First-principles data

trigonal Cs3NaMn2I9 [P-3m1] / r2SCAN+U+rVV10 / magnetic moment: 9.03 μB per formula unit
orthorhombic LiZr3Pd2N [Pmma] / DFT (r2SCAN) / magnetic moment per formula unit: 0.00 μB
orthorhombic CuNi2Se4 [Cmmm] / DFT (r2SCAN) / total spin moment per formula unit: 0.00 μB
rhombohedral Co3Cu5 [R-3m] / DFT (r2SCAN) / total spin moment: 5.44 μB per formula unit
MnFeP2 [Cc] / AM05 (remark: another spin order may be lower) / total magnetic moment: 1.43 μB per formula unit
La3ScGa2 [Ibam] / DFT (r2SCAN) / total magnetic moment: 2.14 μB per formula unit
orthorhombic VNi [Pmm2] / DFT (r2SCAN) (remark: the magnetic order is undecided) / total spin moment per formula unit: 0.6 μB
tetragonal LiBaN [P4_2/mmc] / r2SCAN+rVV10 / magnetic moment: 0.00 μB/formula unit
murdochite-type Ni6MnO8 [Fm-3m] / r2SCAN+U (remark: the magnetic order is undecided) / total spin moment: 3.0 μB/formula unit
rhombohedral MoSbF6 [R-3] / r2SCAN+rVV10 (remark: another spin order may be lower) / net magnetic moment: 3.00 μB per formula unit
cubic K2AgFeF6 [Fm-3m] / SCAN (remark: other calculations of this phase find no net moment) / magnetic moment per formula unit: 5.0 μB
tetragonal Sc2FeRuCo4C2 [I4/mmm] / LDA (VWN) (remark: another spin order may be lower) / total spin moment: 1.43 μB per formula unit
tetragonal CeRuSbO [P4/nmm] / MS1 (remark: another spin order may be lower) / total magnetic moment: 0.88 μB/formula unit
orthorhombic FePtNi2 [Pmm2] / AM05 (remark: another spin order may be lower) / total magnetic moment: 4.70 μB per formula unit
tetragonal Er2SbO2 [I4/mmm] / DFT (PBEsol) (remark: another spin order may be lower) / total magnetic moment: 5.72 μB per formula unit
CrNiRh [P4mm] / DFT (r2SCAN) / magnetic moment: 0.00 μB per formula unit
NbZrTi2O8 [P-4m2] / optB88-vdW (remark: another spin order may be lower) / total magnetic moment: 0.84 μB per formula unit
tetragonal Y2MnPt4Ga3 [P-4m2] / DFT (r2SCAN) / net magnetic moment: 0.00 μB/formula unit
KNbO2 [R3m] / DFT (r2SCAN) / net moment per formula unit: 0.00 μB
Re2Au7Al2Si2 [I4/mmm] / DFT (r2SCAN) / magnetic moment per formula unit: 0.00 μB
cubic ScTcRu2 [Fm-3m] / DFT (r2SCAN) / net moment: 0.00 μB/formula unit
tetragonal LaYAc2Sb2 [P-4m2] / DFT (PBEsol) / total magnetic moment per formula unit: 0.00 μB
β′-Mg9Si5 / DFT (r2SCAN) / total magnetic moment per formula unit: 0.00 Bohr magnetons
L12 Ni3Pd / DFT (PBEsol) / magnetic moment per formula unit: 2.43 μB